Simulation summary

KCuMnSe3 (P21/m) was studied in DFT (r2SCAN), where its hull distance equals 17 meV/atom, its cohesive energy (E<sub>coh</sub>) equals 3.38 eV/atom, its N(E<sub>F</sub>) equals 0.39 per eV per atom, its bare electronic specific heat coefficient γ equals 5.46 mJ/(mol K²) and its crystallographic density D<sub>x</sub> equals 4.68 g cm⁻³. V<sub>2</sub>IrPd (P4/mmm) was studied in DFT (r2SCAN), where its hull distance equals 109 meV/atom, its cohesive energy (E<sub>coh</sub>) equals 5.52 eV/atom, its N(E<sub>F</sub>) equals 0.85 per eV per atom, its bare electronic specific heat coefficient γ equals 7.96 mJ/(mol K²), its crystallographic density D<sub>x</sub> equals 12.04 g cm⁻³ and its ΔE<sub>f</sub> with SOC equals -0.378 eV/atom. MgPd<sub>5</sub>P (P4/mmm) was studied in DFT (r2SCAN), where its hull distance equals 0.0 meV/atom, its cohesive energy (E<sub>coh</sub>) equals 4.26 eV/atom, its N(E<sub>F</sub>) equals 0.26 per eV per atom, its bare electronic specific heat coefficient γ equals 4.20 mJ/(mol K²) and its crystallographic density D<sub>x</sub> equals 9.25 g cm⁻³. EuPtAl<sub>2</sub>Ge (I4mm) was studied in DFT (r2SCAN), where its hull distance equals 0.0 meV/atom, its cohesive energy (E<sub>coh</sub>) equals 4.72 eV/atom, its N(E<sub>F</sub>) equals 0.53 per eV per atom, its bare electronic specific heat coefficient γ equals 6.25 mJ/(mol K²), its crystallographic density D<sub>x</sub> equals 8.05 g cm⁻³ and its ΔE<sub>f</sub> with SOC equals -0.934 eV/atom. Fe8Cu (I4/mmm) was studied in DFT (r2SCAN), where its hull distance equals 40 meV/atom, its cohesive energy (E<sub>coh</sub>) equals 4.54 eV/atom, its N(E<sub>F</sub>) equals 0.77 per eV per atom, its bare electronic specific heat coefficient γ equals 16.20 mJ/(mol K²) and its crystallographic density D<sub>x</sub> equals 8.00 g cm⁻³. Within DFT (r2SCAN), Mg5Cu4Zn (P4/mmm) is found to have a hull distance of 71 meV/atom, a cohesive energy (E<sub>coh</sub>) of 2.63 eV/atom, a N(E<sub>F</sub>) of 0.28 per eV per atom, a bare electronic specific heat coefficient γ of 6.6 mJ/(mol K²) and a crystallographic density D<sub>x</sub> of 4.70 g cm⁻³. Within DFT (r2SCAN), PaNiAs (P-6m2) is found to have a hull distance of 0.0 meV/atom, a cohesive energy (E<sub>coh</sub>) of 5.56 eV/atom, a N(E<sub>F</sub>) of 0.19 per eV per atom, a bare electronic specific heat coefficient γ of 1.32 mJ/(mol K²), a crystallographic density D<sub>x</sub> of 11.21 g cm⁻³ and a ΔE<sub>f</sub> with SOC of -0.947 eV/atom. Within DFT (r2SCAN), BaMg4Ga4 (P42/nmc) is found to have a hull distance of 40 meV/atom, a cohesive energy (E<sub>coh</sub>) of 2.52 eV/atom, a N(E<sub>F</sub>) of 0.30 per eV per atom, a bare electronic specific heat coefficient γ of 6.48 mJ/(mol K²) and a crystallographic density D<sub>x</sub> of 4.05 g cm⁻³. Sc<sub>2</sub>HfGaC (P4/mmm) was studied in DFT (r2SCAN), where its hull distance equals 65 meV/atom, its cohesive energy (E<sub>coh</sub>) equals 5.69 eV/atom, its N(E<sub>F</sub>) equals 0.36 per eV per atom, its bare electronic specific heat coefficient γ equals 4.30 mJ/(mol K²), its crystallographic density D<sub>x</sub> equals 6.63 g cm⁻³ and its ΔE<sub>f</sub> with SOC equals -0.721 eV/atom. Within r2SCAN+rVV10, Tl<sub>4</sub>TeSe<sub>4</sub> (C2/m) is found to have a hull distance of 0.0 meV/atom, a cohesive energy (E<sub>coh</sub>) of 2.86 eV/atom, a N(E<sub>F</sub>) of 0.007 per eV per atom, a bare electronic specific heat coefficient γ of 0.144 mJ/(mol K²), a crystallographic density D<sub>x</sub> of 8.01 g cm⁻³ and a ΔE<sub>f</sub> with SOC of -0.281 eV/atom. Y<sub>4</sub>Sb<sub>3</sub>S (Cmmm) was studied in r2SCAN+rVV10, where its hull distance equals 38 meV/atom, its cohesive energy (E<sub>coh</sub>) equals 5.20 eV/atom, its N(E<sub>F</sub>) equals 0.24 per eV per atom, its bare electronic specific heat coefficient γ equals 4.48 mJ/(mol K²), its crystallographic density D<sub>x</sub> equals 5.70 g cm⁻³ and its ΔE<sub>f</sub> with SOC equals -1.593 eV/atom. Within DFT (r2SCAN), YMgCu<sub>2</sub>Ga<sub>2</sub> (P-3m1) is found to have a hull distance of 34 meV/atom, a cohesive energy (E<sub>coh</sub>) of 3.64 eV/atom, a N(E<sub>F</sub>) of 0.46 per eV per atom, a bare electronic specific heat coefficient γ of 6.48 mJ/(mol K²) and a crystallographic density D<sub>x</sub> of 6.06 g cm⁻³.